compound	symmetry	functional	volume [Å³/atom]
Cd$_{2}$SiTe$_{4}$	I$\bar{4}$2m	HSE06 hybrid DFT	35.0